formula & space group & functional & remark & result \\
\hline
Au2SnF8 & P-1 & r2SCAN+rVV10 & - & cell volume (Z = 1) 156.6 Å³ \\
monoclinic MgGa$_2$SnN$_4$ & #7 & r²SCAN & - & cell volume 201.0 Å³; number of formula units Z 2 \\
trigonal Ga$_6$NP$_2$As$_3$ & #156 & GGA-PBEsol & - & cell volume (12 atoms) 238.4 Å³ \\
monoclinic Ba$_2$YSe$_3$ & #12 & r2SCAN+rVV10 & - & cell volume 740.4 Å³; number of formula units Z 4 \\
tetragonal FeCoRu$_2$Ga$_4$ & #107 & GGA-PBEsol & - & cell volume (32 atoms) 401.0 Å³; volume per atom 12.53 Å³ \\
Ta2W2O11 & R-3m & GGA-PBE & - & cell volume (hexagonal axes, 45 atoms) 751.1 Å³ \\
tetragonal Ru$_2$NiPtSi$_2$ & #123 & HSE06 & - & cell volume 75.70 Å³; number of atoms in the cell 6; volume per atom 12.62 Å³ \\
trigonal SrMg$_2$FeH$_8$ & #164 & MACE-MPA-0 (machine-learned potential) & - & cell volume 114.9 Å³; number of atoms in the cell 12 \\
AlB3As4 & P-6m2 & PBE+D3(BJ) & - & cell volume 156.2 Å³; number of atoms in the cell 8 \\
hexagonal MoP$_2$ & #187 & r²SCAN & - & cell volume 49.23 Å³; number of formula units Z 1; volume per atom 16.41 Å³ \\
Mg2HgZnSe4 & I-4 & GGA-PBEsol & - & cell volume (16 atoms) 412.8 Å³ \\
monoclinic Sc$_3$Au$_2$Zn$_2$In$_2$ & #8 & vdW-DF3-opt2 & - & cell volume 342.8 Å³; number of atoms in the cell 18 \\
K2MgGeSe4 & I-42m & GGA-PBEsol & - & cell volume 419.1 Å³; number of formula units Z 2 \\
Hg2Zn3Se2Te3 & R3m & r²SCAN & - & cell volume (hexagonal axes, 30 atoms) 865.1 Å³ \\
monoclinic W$_2$Se$_3$Te & #10 & r2SCAN+D3(BJ)-ATM & - & cell volume 265.1 Å³; number of formula units Z 2; volume per atom 22.09 Å³ \\
Fe2P-type Pt2Ge & P-62m & GGA-PBEsol & - & cell volume (9 atoms) 136.9 Å³ \\
orthorhombic Mn$_3$Co & #63 & r²SCAN & - & cell volume (16 atoms) 205.9 Å³ \\
tetragonal K$_2$TeBr$_4$I$_2$ & #139 & PET-OMAD-S+D3(BJ) (machine-learned potential) & - & cell volume (18 atoms) 604.8 Å³ \\
rock-salt InN & - & GGA-PBE & - & cell volume 103.7 Å³; number of atoms in the cell 8 \\
monoclinic CsSbO$_2$ & #15 & GGA-PBEsol & - & cell volume (16 atoms) 374.7 Å³ \\
Pt2Si & I4/mmm & RPBE & - & cell volume 96.16 Å³; number of formula units Z 2 \\
hexagonal FeSb & #194 & GGA-PBEsol & doubtful & cell volume (Z = 2) 65.73 Å³ \\
rhombohedral Y$_3$BiMn$_4$O$_{14}$ & #166 & PBE+U & - & cell volume (hexagonal axes) 769.6 Å³; number of formula units Z 3 \\
orthorhombic InGa$_3$As$_3$P & #38 & GGA-PBEsol & - & cell volume 373.6 Å³; number of formula units Z 2 \\